{"compound": "K₄Ni(N₃)₆·2H₂O", "space_group": "#2", "method": "DFT (r2SCAN)", "K/μ": 3.47, "vl [km/s]": 3.91, "vt [km/s]": 1.78, "average sound velocity [km/s]": 2.01, "Debye temperature θD [K]": 252, "amorphous limit of the lattice thermal conductivity [W m-1 K-1]": 0.74}
{"compound": "In2Sn2Te5", "space_group": "C2/m", "method": "r2SCAN+rVV10", "K/μ": 2.28, "vl [km/s]": 2.62, "vt [km/s]": 1.38, "average sound velocity [km/s]": 1.54, "Debye temperature θD [K]": 139, "amorphous limit of the lattice thermal conductivity [W m-1 K-1]": 0.27}
{"compound": "ZnMn2O4", "space_group": "Cm", "method": "r2SCAN+U", "K/μ": 2.91, "vl [km/s]": 6.89, "vt [km/s]": 3.35, "average sound velocity [km/s]": 3.76, "Debye temperature θD [K]": 507, "amorphous limit of the lattice thermal conductivity [W m-1 K-1]": 1.5}
{"compound": "CuCrHfS4", "space_group": "Imma", "method": "DFT (r2SCAN)", "K/μ": 2.17, "vl [km/s]": 5.25, "vt [km/s]": 2.80, "average sound velocity [km/s]": 3.13, "Debye temperature θD [K]": 351, "amorphous limit of the lattice thermal conductivity [W m-1 K-1]": 0.86}
{"compound": "Sr3Rh7Zn2", "space_group": "R-3m", "method": "DFT (r2SCAN)", "remark": "metallic, and in good metals electrons carry most of the heat", "K/μ": 2.63, "vl [km/s]": 4.69, "vt [km/s]": 2.35, "average sound velocity [km/s]": 2.64, "Debye temperature θD [K]": 300, "amorphous limit of the lattice thermal conductivity [W m-1 K-1]": 0.76}
{"compound": "TiV2Te6", "space_group": "C2/m", "method": "r2SCAN+rVV10", "remark": "metallic, and in good metals electrons carry most of the heat", "K/μ": 1.91, "vl [km/s]": 3.03, "vt [km/s]": 1.68, "average sound velocity [km/s]": 1.88, "Debye temperature θD [K]": 188, "amorphous limit of the lattice thermal conductivity [W m-1 K-1]": 0.40}
{"compound": "C₁₂H₁₂Br₃N₂Sb", "space_group": "#2", "method": "r2SCAN+rVV10", "K/μ": 2.53, "vl [km/s]": 3.13, "vt [km/s]": 1.59, "average sound velocity [km/s]": 1.78, "Debye temperature θD [K]": 228, "amorphous limit of the lattice thermal conductivity [W m-1 K-1]": 0.65}
{"compound": "O₇Si₂V₂", "space_group": "#2", "method": "r2SCAN+U", "K/μ": 2.18, "vl [km/s]": 8.65, "vt [km/s]": 4.61, "average sound velocity [km/s]": 5.15, "Debye temperature θD [K]": 694, "amorphous limit of the lattice thermal conductivity [W m-1 K-1]": 2.0}
{"compound": "CoLaSn", "space_group": "#12", "method": "DFT (r2SCAN)", "remark": "metallic, and in good metals electrons carry most of the heat", "K/μ": 1.90, "vl [km/s]": 3.48, "vt [km/s]": 1.93, "average sound velocity [km/s]": 2.15, "Debye temperature θD [K]": 224, "amorphous limit of the lattice thermal conductivity [W m-1 K-1]": 0.50}
{"compound": "Y3Ni4In2", "space_group": "C2/m", "method": "DFT (r2SCAN)", "remark": "metallic, and in good metals electrons carry most of the heat", "K/μ": 2.78, "vl [km/s]": 4.43, "vt [km/s]": 2.19, "average sound velocity [km/s]": 2.45, "Debye temperature θD [K]": 272, "amorphous limit of the lattice thermal conductivity [W m-1 K-1]": 0.68}
{"compound": "C4H7CdIN2OS2", "space_group": "P21/c", "method": "r2SCAN+rVV10", "K/μ": 2.13, "vl [km/s]": 2.94, "vt [km/s]": 1.58, "average sound velocity [km/s]": 1.76, "Debye temperature θD [K]": 219, "amorphous limit of the lattice thermal conductivity [W m-1 K-1]": 0.59}
{"compound": "CoCuPt₂", "space_group": "#123", "method": "DFT (r2SCAN)", "remark": "metallic, and in good metals electrons carry most of the heat", "K/μ": 2.46, "vl [km/s]": 4.65, "vt [km/s]": 2.39, "average sound velocity [km/s]": 2.67, "Debye temperature θD [K]": 335, "amorphous limit of the lattice thermal conductivity [W m-1 K-1]": 0.93}